Calculated properties

## rhombohedral KAsF₆ (R3̄m, #166), neodymium dopant on a potassium site
HSE results
remark: further charges may be stable; 4f levels left out
(0/+2) CTL above the VBM: 4.51 eV
(0/+2) CTL below the CBM: 3.45 eV

## Pb3Zn3SeTe5 (Cm)
MACE-MPA-0 (machine-learned potential) results
remark: doubtful: it relaxed to a cell whose proportions differ from the given one's by over 8%; without LO-TO splitting
highest-frequency Γ mode without LO–TO splitting: 224 cm-1

## anatase TiO₂ (I4₁/amd, #141), fluorine-magnesium pair (F_O–Mg_Ti)
HSE results
remark: the host may rearrange around F_O–Mg_Ti(+1); shallow levels aren't counted
highest thermodynamically stable charge state: 1 e

## orthorhombic CuGeF₅ (Immm, #71)
r²SCAN shifted to the HSE06 gap results
refractive index in the long-wavelength limit: 1.88
ε_∞: 3.52
refractive index at a wavelength of 589 nm: 1.51
long-wavelength Δn: 0.202
birefringence at 589 nm: 0.543
direct-transition absorption onset at α = 1 × 10⁴ cm⁻¹: 1.56 eV

## MgCdZn2Te4 (I-42m), Mg vacancy, in the growth that favours it most
r²SCAN+rVV10 with HSE06 band edges results
remark: further charges may be stable
formation energy with the Fermi level at midgap: 0.84 eV

## cubic Rb₂NaScCl₆ (Fm3̄m, #225)
r²SCAN+rVV10 shifted to the HSE06 gap results
direct-transition absorption onset at α = 10 × 10⁴ cm⁻¹: 5.89 eV
α_direct at λ = 589 nm: 0.00 per μm
ideal PCE at 0.5 μm absorber thickness (direct transitions only): 0.0 %

## monoclinic NiC₄O₄·6H₂O (P2₁/c, #14)
r²SCAN+U+rVV10 results
shortest H–O distance: 0.98 Å
nearest-neighbour spacing d(C–C): 1.21 Å
shortest C–O distance: 1.25 Å
shortest Ni–O distance: 2.06 Å

## orthorhombic NaSr₂Ir₆B₆ (Fddd, #70)
r²SCAN results
net magnetization: 0.0 Bohr magnetons per atom

## orthorhombic MoO₂F₂ (Pmc2₁, #26), electrons
HSE06 + SOC results
peak τ-scaled power factor σS²/τ at room temperature: 12 ×10¹⁰ W/(m K² s)
peak τ-scaled power factor σS²/τ at 600 K: 24 ×10¹⁰ W/(m K² s)
peak τ-scaled power factor σS²/τ at 900 K: 34 ×10¹⁰ W/(m K² s)

## tetragonal MgSc₂Se₄ (I4̄2m, #121)
LDA results
bulk modulus B_0: 27 GPa

## LaGaAl (P-6m2)
r²SCAN results
σ_abs/V for a small spherical nanoparticle in water at λ = 400–700 nm: 14 μm²/μm³
σ_abs/V for a small spherical nanoparticle in water at λ = 700–1350 nm: 5.4 μm²/μm³

## rhombohedral GeSe (R3̄m, #166), at a temperature of 600 K
r²SCAN+rVV10 results
lattice contribution to the thermal conductivity parallel to a: 4.0 W/m-K
phonon thermal conductivity along b: 4.0 W/m-K
c-axis lattice thermal conductivity: 0.59 W/m-K

## c-BN, silicon-vacancy pair (Si_B–V_B)
HSE results
net spin moment at charge 0: 2 μB
net spin moment at charge -1: 1 μB
net spin moment at charge -2: 0 μB

## rhombohedral Y₄Rh₉Ge₅ (R3̄m, #166)
r²SCAN results
bulk modulus B_0: 166 GPa

## orthorhombic Y₄AlSi₃ (Pmm2, #25)
r²SCAN results
imaginary part of the dielectric constant due to interband transitions at 0.5 eV: 24
imaginary part of the dielectric constant due to interband transitions at 0.75 eV: 25
imaginary part of the dielectric constant due to interband transitions at 1 eV: 19
imaginary part of the dielectric constant due to interband transitions at 1.25 eV: 13
imaginary part of the dielectric constant due to interband transitions at 1.5 eV: 11
imaginary part of the dielectric constant due to interband transitions at 2 eV: 13

## monoclinic IrV₃O₉ (0 0 1) (C2/c, #15), half a plane of IrO termination above O, from the bulk band edges
r²SCAN+U results
valence band maximum below the vacuum level: 6.6 eV